First-principles data

Formula & Space group & Case & Functional & Result \\
\hline
sodium bismuth manganese sulfide (Na3Bi2MnS6) & C2/m & - & DFT-r2SCAN & field gradient Vzz (Bi) -4.23 ×10²¹ V/m²; field gradient's asymmetry (Bi) 0.44; quadrupole coupling size (Bi) 43.2 MHz; highest NQR line (Bi) 7.08 MHz; field gradient Vzz (Mn) 3.14 ×10²¹ V/m²; field gradient's asymmetry (Mn) 0.00 \\
La-Ni-Ga compound La2NiGa7 & I41md & - & DFT-r2SCAN & states at the Fermi level per eV per atom of its element (La 5d) 0.29; states at the Fermi level per eV per atom of its element (La 4f) 0.079; states at the Fermi level per eV per atom of its element (Ni 3d) 0.36; states at the Fermi level per eV per atom of its element (Ga 4s) 0.039; states at the Fermi level per eV per atom of its element (Ga 4p) 0.14 \\
C10H12BN3O2 & Pc & - & r²SCAN+rVV10 & electron mass (at 2° from the normal to the bc plane) 1.7 m_e; electron mass (at 2° from c) 6.0 m_e; electron mass (along b) 23 m_e \\
Sc6SeO12 & R-3 & at 600 K & DFT-r2SCAN & cubic forces at classical thermal displacements percent of harmonic 18; four phonon percent of heat carrying phonons scattering 14; tunnelling percent of conductivity 27 \\